DFT results

[r²SCAN+SOC] Nb2TiSiC4 [#156], +0.8% uniaxial strain parallel to [11-20]: volume = 13.0 Å³/atom
[HSE06 + SOC] pyrochlore Sn2Ta2O7, positive charge carriers (holes) (remark: The holes are so heavy that they may hop rather than move in bands, which the calculation assumes): Seebeck coefficient at 900 K (doping 1e+18 per cm³) = 835 μV/K, Seebeck coefficient at 900 K (doping 1e+19 per cm³) = 636 μV/K, Seebeck coefficient at 900 K (doping 1e+20 per cm³) = 438 μV/K, Seebeck coefficient at 900 K (doping 1e+21 per cm³) = 235 μV/K
[MACE-MPA-0 (machine-learned potential)] NaIn2I3 [#71]: lowest optical phonon at the zone centre (negative if imaginary) = 21.89 cm⁻¹
[r2SCAN meta-GGA] Pa(SeO3)2F [#15]: distance to the next valence band = 0.03 eV
[HSE06 hybrid DFT] Dy3InC [#221], electrons in the conduction band: highest power factor over relaxation time (300 K) = 3.6 ×10¹⁰ W/(m K² s), highest power factor over relaxation time (600 K) = 13 ×10¹⁰ W/(m K² s), highest power factor over relaxation time (900 K) = 25 ×10¹⁰ W/(m K² s)
[PBEsol+U] CaCrP2O7 [#14]: static permittivity = 8.1
[r2SCAN meta-GGA] tetragonal zirconium oxysulfide: isochoric specific heat at 298 K = 0.437 J/(g K)
[r2SCAN meta-GGA] HfMnGe [P-62m], (11-20) surface: surface energy = 2.08 J/m2
[r2SCAN meta-GGA] Y4Mg2C [#65]: field gradient Vzz (Mg) = -0.77 ×10²¹ V/m², field gradient's asymmetry (Mg) = 0.18, quadrupole coupling size (Mg) = 3.72 MHz, highest NQR line (Mg) = 1.11 MHz, field gradient Vzz (C) = -0.71 ×10²¹ V/m², field gradient's asymmetry (C) = 0.52
[r²SCAN + SOC] Hg3CdTe4 [#31], positive charge carriers (holes) (remark: The undoped crystal's own electrons and holes change the coefficient by 10 μV/K or more up to 10¹⁹ per cm³ at 300 K, up to 10¹⁹ at 600 K and up to 10²⁰ at 900 K, and the second set's often at heavier doping and lower temperature too. Those values, of which some even have their sign reversed, hang on the gap, and on giving electrons and holes the same relaxation time. r2SCAN can close a real gap): Seebeck coefficient at 600 K (doping 1e+18 per cm³) = -66 μV/K, Seebeck coefficient at 600 K (doping 1e+19 per cm³) = 41 μV/K, Seebeck coefficient at 600 K (doping 1e+20 per cm³) = 157 μV/K, Seebeck coefficient at 600 K (doping 1e+21 per cm³) = 47 μV/K
[HSE06 hybrid DFT] Sr3GaN3 [#176], antisite Sr on the Ga sublattice (Sr_Ga): transition level above valence band (+1/0) = 0.65 eV, transition level below conduction band (+1/0) = 0.78 eV, transition level above valence band (0/-1) = 0.97 eV, transition level below conduction band (0/-1) = 0.45 eV
[HSE06 hybrid DFT] Cu4AgAl5 [#123], +2.4% axial strain along [110] at fixed cross-section: calculated band gap = 0.00 eV
[r2SCAN meta-GGA] cubic barium plutonate: electron density of states mass = 5.0 m_e, effective density of conduction states at 300 K = 2.8e+20 per cm³, distance to the next conduction band of its spin = 0.00 eV, distance to the next valence band of its spin = 0.25 eV
[strained cells' stresses (r²SCAN)] ZnSb2 [#92], temperature: 900, bands: hse06, carriers: electrons, doping: 19: longitudinal modulus, as AMSET was given it = 77 GPa
[r2SCAN meta-GGA] CoNiZn2 [#65]: field gradient Vzz (Co) = 5.49 ×10²¹ V/m², field gradient's asymmetry (Co) = 0.24, quadrupole coupling size (Co) = 55.7 MHz, highest NQR line (Co) = 11.9 MHz, field gradient Vzz (Ni) = 3.19 ×10²¹ V/m², field gradient's asymmetry (Ni) = 0.01
[HSE06 + SOC] CaPtF6 (calcium hexafluoroplatinate) [#148], positive charge carriers (holes) (remark: The holes are so heavy that they may hop rather than move in bands, which the calculation assumes): highest power factor over relaxation time (300 K) = 5.2 ×10¹⁰ W/(m K² s), highest power factor over relaxation time (600 K) = 3.7 ×10¹⁰ W/(m K² s), highest power factor over relaxation time (900 K) = 2.7 ×10¹⁰ W/(m K² s)
[r²SCAN+U shifted to the HSE06 gap] Co2Cr3O12 [#60]: refractive index at long wavelengths = 2.32, electronic permittivity = 5.38, refractive index at 589 nm = 2.61, birefringence at long wavelengths = 0.174, birefringence at 589 nm = 0.333, onset of direct absorption at 1 per μm = 2.45 eV
[r²SCAN with HSE06 band edges] SnGeO4 [I41md], Ho at the Sn position (remark: further charges may be stable): unpaired electrons outside 4f shells (charge 0) = 1, unpaired electrons outside 4f shells (charge -1) = 0.00
[rVV10] C10H15N3S8 [#1]: volume = 12.7 Å³/atom
[a dielectric-dependent hybrid + SOC] BaSn0.75Ti0.25O3/KNbO3 on SrHfO3(001) (remark: this method failed a lab check: barrier for electrons): electron barrier from the first layer into the second = -1.01 eV
[r2SCAN meta-GGA] InGaAs2 [I-42d]: mean static permittivity = 14.7, mean polar phonon = 31 meV, mean phonon = 20 meV
[r²SCAN+rVV10] hexagonal Co (0001) on hexagonal CuS (0001): work of separation = 3.13 J/m², shortest distance across = 2.11 Å, contact potential = 1.34 eV
[PBEsol + SOC] Li2AgPb [#216]: electron phonon coupling lambda = 0.48, three lowest branches share of lambda = 61 %, superconducting temperature = 0.44 K, superconducting temperature anisotropic = 0.45 K, superconducting temperature by McMillan's formula = 0.58 K, superconducting temperature by Allen and Dynes formula = 0.59 K
[r²SCAN+rVV10] In6I5Cl [#12]: energy above hull = 61 meV/atom, cohesive energy = 2.58 eV/atom, density = 5.11 g/cm³, formation energy with spin-orbit coupling = -0.527 eV/atom